Computed values

| formula | space group | method | volume of the conventional unit cell (6 atoms) [Å³] | volume per atom [Å³] |
|---|---|---|---|---|
| AuAgRb2S2 | P-6m2, #187 | r2SCAN meta-GGA | 161.5 | 26.92 |